Simulation summary

## BaZnSeS (P2/m, #10)
HSE06 results
energy of mixing from BaZnSe2 and BaZnS2 in the P42/m structure: 0.133 meV/atom